DFT results

At the DFT (PBEsol) level, SrNiCu2 (R-3m) (remark: without LO-TO splitting) shows a highest-frequency Γ mode without LO–TO splitting of 258 cm^-1.